Calculated properties

a learned potential, harmonic, at constant volume, on a structure that the potential relaxed and DFT didn't predicts that GaPb2Cl7 in Pmn21 has a harmonic heat capacity at 298 K by a learned potential of 236 J/(mol K).
PET-OMAD-S (machine-learned potential) predicts that CsCl-type ZnLu has a mean linear thermal expansion coefficient at 300 K of 13.86 10⁻⁶/K, a mean Grüneisen parameter at 300 K of 1.519, a heat capacity at constant pressure at 300 K of 49.70 J/(mol K) and an entropy at 298.15 K of 89.10 J/(mol K).